formula & symmetry & case & method & net magnetic moment [μB/atom] & experiment \\
\hline
Nb$_{3}$Te$_{5}$ & P1, #1 & - & r2SCAN+rVV10 & 0.00 & - \\
bcc Fe & - & - & optB86b-vdW & 2.16 & saturation moment per atom 2.2 μB (bcc) \\
CoRb$_{2}$F$_{4}$ & I4/mmm, #139 & magnetic ordering: ferromagnetic & r2SCAN & 0.43 & - \\
Co$_{3}$Cu$_{3}$Te$_{2}$O$_{16}$ & P1, #1 & - & r2SCAN+U & 0.04 & - \\
NbGe$_{5}$ & P2/c, #13 & - & r2SCAN & 0.00 & - \\
CoZnTe$_{2}$ & P-4m2, #115 & - & rVV10 & 0.00 & - \\
Zr6Re6AlSi5 & P-62c & - & r2SCAN & 0.00 & - \\
Y$_{2}$Cu$_{2}$O$_{3}$HSeS & R-3m, #166 & - & r2SCAN+D4 & 0.00 & - \\
BiTlSe$_{2}$ & P6$_{3}$/mmc, #194 & - & r2SCAN+rVV10 & 0.00 & - \\
PtNbGe & Pnma, #62 & - & r2SCAN & 0.00 & - \\
ordered Fe$_{2}$CoSi$_{0.5}$Ge$_{0.5}$ & P-4m2, #115 & - & r2SCAN & 1.41 & - \\
GaAsO$_{4}$ & P2$_{1}$/c, #14 & - & r2SCAN+rVV10 & 0.00 & - \\